Computed values

Within SOGGA, a Cr atom occupying a vanadium lattice site in VHfF6 in Fm-3m (1 out of 4) (remark: doubtful: it includes the strain energy of another functional's geometry) is found to have a ΔE_sub of 1.14 eV.